At the r2SCAN+SOC level, C6H24Br2N4O2 (space group P2_1/c) shows a r2SCAN gap with the coupling of 5.15 eV.
According to r2SCAN+U, Gd2CuPo2O6(SO4)2 (space group P-1) has a formation energy of -2.04 eV/atom.
At the r2SCAN+rVV10 level, Sr2YAlO5 (space group P2_1/c) shows a density of 4.75 g/cm³, an energy above competing phases of 3 meV/atom and a cohesive energy of 6.35 eV/atom.
According to r2SCAN shifted to the HSE06 gap, Gd10S19 (space group P4_2/n) has a calculated onset above band gap of 0.94 eV, an onset of direct absorption at 10 per μm of 2.40 eV, a direct absorption at 589 nm of 0.36 per μm and an efficiency of an ideal solar cell 0.5 μm thick by direct absorption of 11.0 %.
At the r2SCAN level, Nb2RhPt6 (space group C2/m) shows a wavelength (dip in reflectance) of 550 nm and a reflectance (dip in reflectance) of 58 %.
According to r2SCAN, a neutral missing Be atom (VBe) in Be2PI (space group I-42d) (Be-rich) has a formation energy of 2.16 eV.
According to HSE06+SOC, n-type conduction in chalcopyrite-ordered GaSb0.5As0.5 has a Seebeck coefficient at 600 K (doping 1e+18 per cm³) of -333 μV/K, a Seebeck coefficient at 600 K (doping 1e+19 per cm³) of -228 μV/K and a Seebeck coefficient at 600 K (doping 1e+20 per cm³) of -142 μV/K.
According to r2SCAN, Ca3Ag2AuIn3 (space group P-62m) has an interband ε2 (0.5 eV) of 65, an interband ε2 (0.75 eV) of 61, an interband ε2 (1 eV) of 29, an interband ε2 (1.25 eV) of 25, an interband ε2 (1.5 eV) of 21 and an interband ε2 (2 eV) of 17.
At the r2SCAN level, Sr4Ti4CN7 (space group P-42m) shows a bulk modulus of 127 GPa.
According to r2SCAN, PdAsP (space group Cc) has a shear modulus of 55 GPa and a Young's modulus of 140 GPa.
At the r2SCAN level, LuBe13 (space group Fm-3c) shows a nearest neighbours (Be–Be) of 2.13 Å and a nearest neighbours (Lu–Be) of 2.96 Å.
At the r2SCAN+SOC level, Mg2PdO4 (space group Imma) (remark: The undoped crystal's own electrons and holes change the coefficient by 10 μV/K or more up to 10¹⁹ per cm³ at 900 K, and the second set's often at heavier doping and lower temperature too. Those values hang on the gap, and on giving electrons and holes the same relaxation time. r2SCAN usually makes a gap too narrow. HSE06 gives these bands a gap of 2.47 eV) shows a undoped Seebeck coefficient (a, 600 K) of -115 μV/K, a undoped Seebeck coefficient (a, 900 K) of -75 μV/K, a undoped Seebeck coefficient (b, 600 K) of -974 μV/K, a undoped Seebeck coefficient (b, 900 K) of -723 μV/K, a undoped Seebeck coefficient (c, 600 K) of -101 μV/K and a undoped Seebeck coefficient (c, 900 K) of 7 μV/K.
According to r2SCAN, TiFeCuAl (space group F-43m) has a states at the Fermi level per eV per atom of its element (Ti 3d) of 1.16, a states at the Fermi level per eV per atom of its element (Fe 3d) of 0.47, a states at the Fermi level per eV per atom of its element (Cu 3d) of 0.22 and a states at the Fermi level per eV per atom of its element (Al 3p) of 0.31.
At the r2SCAN+rVV10 level, Rb2Pt2Cd (space group R-3m) shows a states at Fermi level with spin-orbit coupling of 0.56 per eV per atom.
According to r2SCAN+D3(BJ), ZrTa3Si4Te4 (space group I4mm) has a density of 8.197 g/cm³, a mean distance to the nearest neighbour of 2.680 Å, a lattice constant a of 5.020 Å, a lattice constant c of 20.21 Å, a mean distance from Ta to its 8 nearest neighbours of 2.768 Å and a mean distance from Zr to its 8 nearest neighbours of 2.807 Å.
According to r2SCAN, Ti4Rh3Cu4 (space group Immm) has a shear modulus of 64.2 GPa, a Young's modulus of 172 GPa, a Poisson ratio of 0.34, a density of 8.27 g/cm³, a hydrostatic bulk modulus of 181 GPa and a universal anisotropy index of 1.0.